DFT results

Q: What does r²SCAN give for LuSc(PO4)2 (#119)?
A: The total magnetic moment is 0.00 μB/formula unit.